DFT results

## rhombohedral IrRh₂Pt (R3̄m, #166)
r2SCAN meta-GGA results
unit-cell volume (hexagonal axes): 170.9 Å³
number of atoms in the cell: 12

## NaBeMnF5 (C2/c)
r²SCAN+U results
cell volume: 390.7 Å³
number of formula units Z: 4

## rhombohedral Mg₂Hf₂Pt₃ (R3̄m, #166)
r²SCAN+D3(BJ)-ATM results
volume of the conventional unit cell (hexagonal axes): 393.3 Å³
number of formula units Z: 3

## rhombohedral Cs₂Tl₂Cl₃F₃ (R3m, #160)
GGA-PBEsol results
unit cell volume (hexagonal axes, Z = 3): 815.8 Å³

## Sr2CuO2Br (R-3m)
r2SCAN meta-GGA results
unit-cell volume (hexagonal axes): 401.0 Å³
number of atoms in the cell: 18
volume per atom: 22.28 Å³

## triclinic SbAs₃Se₆ (P1, #1)
r²SCAN+D4 results
unit-cell volume (20 atoms): 545.6 Å³

## monoclinic Ba₂La₂O₅ (P2₁/c, #14)
HSE06 hybrid DFT results
cell volume V: 326.2 Å³
number of formula units Z: 2

## tetragonal BaCuS₂ (P4/nmm, #129)
r2SCAN meta-GGA results
unit cell volume: 181.4 Å³
number of formula units Z: 2

## triclinic GaTaO₄ (P1, #1)
r2SCAN meta-GGA results
unit-cell volume (Z = 4): 304.5 Å³

## cubic MgYCo₄ (F4̄3m, #216)
GGA-PBEsol results
volume of the unit cell (Z = 4): 330.5 Å³
volume per atom: 13.77 Å³

## LaNiSb (P63/mmc)
PET-OMat-S (machine-learned potential) results
cell volume V (Z = 2): 143.0 Å³
volume per atom: 23.83 Å³

## tetragonal Pb₃O₂ (P4/nmm, #129)
r²SCAN+rVV10 results
cell volume (10 atoms): 234.0 Å³
volume per atom: 23.40 Å³